DFT results

With linear response in r2SCAN, we obtain for Sn4As3 in R-3m an electron-phonon coupling constant of 0.50. With DFT (PBEsol), we obtain for AlBNAs in R3m a modulus of rigidity (Hill average) of 103.2 GPa, an E_Hill of 252.7 GPa, an elastic stiffness coefficient c11 of 337.4 GPa, an elastic stiffness coefficient c12 of 72.80 GPa and an elastic stiffness coefficient c13 of 51.49 GPa. With DFT (PBE), we obtain for Al2CuRh in P4/mmm a volume of 13.6 Å³/atom. With PBEsol, from the optical spectrum, we obtain for CoReB in Pnma (wavelength: 450, thickness: 10) an ω_p,intra of 2.83 eV.